Calculated properties

crystal; space group; functional; remark; result; lab value
Mg6Pd5Cu; Immm; r2SCAN; -; "energy above the convex hull 14 meV/atom; cohesive energy per atom 3.49 eV/atom; DOS at the Fermi level 0.37 per eV per atom; bare electronic specific heat coefficient γ 10.4 mJ/(mol K²); ρ 6.55 g/cm3"; -
Sc2Sn5; Pmmn; r2SCAN; -; "energy above the convex hull 14 meV/atom; cohesive energy per atom 3.87 eV/atom; DOS at the Fermi level 0.39 per eV per atom; bare electronic specific heat coefficient γ 6.44 mJ/(mol K²); ρ 6.71 g/cm3; ΔHf (incl. SOC) -0.391 eV/atom"; -
Ti3WMn2; P4/mmm; r2SCAN; -; "energy above the convex hull 54 meV/atom; cohesive energy per atom 4.79 eV/atom; DOS at the Fermi level 1.06 per eV per atom; bare electronic specific heat coefficient γ 15.06 mJ/(mol K²); ρ 7.83 g/cm3; ΔHf (incl. SOC) -0.041 eV/atom"; -
HfZr2; Pnma; r2SCAN; -; "energy above the convex hull 40 meV/atom; cohesive energy per atom 5.90 eV/atom; DOS at the Fermi level 0.71 per eV per atom; bare electronic specific heat coefficient γ 5.04 mJ/(mol K²); ρ 8.64 g/cm3; ΔHf (incl. SOC) 0.008 eV/atom"; -
Ta2CSe2; R-3m; r2SCAN+rVV10; -; "energy above the convex hull 0.0 meV/atom; cohesive energy per atom 6.87 eV/atom; DOS at the Fermi level 0.18 per eV per atom; bare electronic specific heat coefficient γ 2.05 mJ/(mol K²); ρ 10.13 g/cm3; ΔHf (incl. SOC) -0.911 eV/atom"; -
Tc3Co4Si; I4/mmm; r2SCAN, harmonic; -; "harmonic vibrational entropy at 298 K from r2SCAN 220.0 J/(mol K); highest optical phonon frequency at the Gamma point calculated with r2SCAN without LO/TO splitting 330 cm⁻¹; largest-magnitude imaginary frequency in the r2SCAN phonon spectrum (shown as negative, 0 if none) 0 cm⁻¹; lowest Γ-point optical phonon frequency (r2SCAN, negative if imaginary) 128 cm⁻¹; avg. phonon freq. (DFT, r2SCAN) 210 cm⁻¹; DFT-r2SCAN zero point energy 39.0 meV/atom"; -
Ca4InZn3; I4/mmm; r2SCAN; -; "energy above the convex hull 51 meV/atom; cohesive energy per atom 2.21 eV/atom; DOS at the Fermi level 0.57 per eV per atom; bare electronic specific heat coefficient γ 10.64 mJ/(mol K²); ρ 3.84 g/cm3"; -
Ge6La2Sr; P6/mmm; r2SCAN; -; "energy above the convex hull 69 meV/atom; cohesive energy per atom 4.29 eV/atom; DOS at the Fermi level 0.52 per eV per atom; bare electronic specific heat coefficient γ 10.98 mJ/(mol K²); ρ 6.02 g/cm3"; -
AlMnNi4; C2/m; r2SCAN; -; "energy above the convex hull 88 meV/atom; cohesive energy per atom 4.53 eV/atom; DOS at the Fermi level 0.58 per eV per atom; bare electronic specific heat coefficient γ 8.22 mJ/(mol K²); ρ 7.74 g/cm3"; -
B3Ir2; P6_3/mmc; PBEsol; doubtful: differences from other cells or methods may come from unequal k-meshes, smearings or other settings; "average linear CTE at room temperature 5.519 ppm/K; macroscopic Grüneisen parameter at room temperature 1.625; entropy at 298.15 K 103.85 J/(mol K)"; -
Li4SnS4; Pnma; r2SCAN; -; "CV,m at 50 K 42.3 J/(mol K); CV,m at 100 K 101.7 J/(mol K); CV,m at 200 K 171.9 J/(mol K); CV,m at 298 K 197.1 J/(mol K); CV,m at 600 K 216.9 J/(mol K); CV,m at 1000 K 221.4 J/(mol K)"; -
EuF3; Pnma; r2SCAN; -; "S_vib at 50 K 6.4 J/(mol K); S_vib at 100 K 26.0 J/(mol K); S_vib at 200 K 68.0 J/(mol K); S_vib at 298 K 100.4 J/(mol K); S_vib at 600 K 165.6 J/(mol K); S_vib at 1000 K 215.2 J/(mol K)"; standard entropy = 108.8 J/(mol K) (orthorhombic, 298 K)
GaPd7Te2; I4/mmm; r2SCAN; -; "energy above the convex hull 47 meV/atom; cohesive energy per atom 3.97 eV/atom; DOS at the Fermi level 0.46 per eV per atom; bare electronic specific heat coefficient γ 10.8 mJ/(mol K²); ρ 10.03 g/cm3; ΔHf (incl. SOC) -0.354 eV/atom"; -
LuMoO4; C2/c; r2SCAN, quasi-harmonic to first order, at constant pressure, with the electrons' part, if any; -; heat capacity at constant pressure at room temperature (r2SCAN) 116.4 J/(mol K); -
diaspore (AlHO2); Pnma; r2SCAN; -; "CV,m at 50 K 1.2 J/(mol K); CV,m at 100 K 9.2 J/(mol K); CV,m at 200 K 34.0 J/(mol K); CV,m at 298 K 52.0 J/(mol K); CV,m at 600 K 76.4 J/(mol K); CV,m at 1000 K 87.2 J/(mol K)"; heat capacity = 25.22 cal/(mol K) for Al2O3(H2O) (diaspore, 298 K)
CGaLa; C2/m; r2SCAN; -; "energy above the convex hull 0.0 meV/atom; cohesive energy per atom 5.37 eV/atom; DOS at the Fermi level 0.21 per eV per atom; bare electronic specific heat coefficient γ 1.50 mJ/(mol K²); ρ 5.97 g/cm3"; -